DFT results

HSE06 gives ordered In₀.₅Al₀.₅P₀.₇₅Sb₀.₂₅ [Cm] an average distance from In to its 4 nearest neighbors of 2.617 angstrom.